Simulation summary

| crystal | symmetry | functional | result |
|---|---|---|---|
| HgSnTe4Tl2 | I-42m | r²SCAN+rVV10 | unit-cell volume 520.8 Å³; number of formula units Z 2 |
| Ge3Si7Sn4 | Imm2 | PBEsol | cell volume 680.6 Å³; number of atoms in the cell 28 |
| chromium nitride | I4/mmm | PET-OMat-S (machine-learned potential) | volume of the unit cell (Z = 2) 35.17 Å³; volume per atom 8.793 Å³ |
| AgSScSe2Sr | Cmcm | r²SCAN | unit-cell volume 553.8 Å³; number of formula units Z 4 |